{"formula": "Sc2Se3", "sg": "C2/m", "case": "hydrogen interstitial defect, in the growth limit that most favours this defect", "xc": "r2SCAN with HSE06 band edges", "formation energy with Fermi level in mid gap [eV]": 1.39}
{"formula": "Ti8Ge2Sb", "sg": "C2/m", "xc": "r2SCAN", "log moment slope with log volume": 2.87, "hydrostatic bulk modulus [GPa]": 119}